First-principles data

ZnMg3SeTe3 (Pmm2) was studied in r2SCAN+rVV10, where its volume equals 30 Å³/atom.
Within r2SCAN+U, Li₂BaMnV₂O₈ (P3̄) is found to have a ⟨μ_spin(Mn)⟩ including induced moments of 5 μ_B.
Within r2SCANh, marcasite FeTe2 (Pnnm) is found to have a computed band gap of 1.2 eV. Measurements on it find a band gap of 0.92 eV (marcasite, polycrystal, thermal gap, from data above 600 K).
NbMnNi₆ (P4/mmm) was studied in r2SCAN, where its real part ε1 of the complex permittivity for 633 nm light equals 1.3 and its Im(ε) at 633 nm equals 35.